Computed values

* LaYSi (I4/mmm): r2SCAN meta-GGA unscreened plasma energy of free electrons 2.30 eV, least unscreened plasma energy over polarisations 1.24 eV, lowest plasmon 13.04 eV, sunlight absorbed by an opaque piece 51 %, daylight through a 10 nm film 31 %, width of hyperbolic range 0.00 eV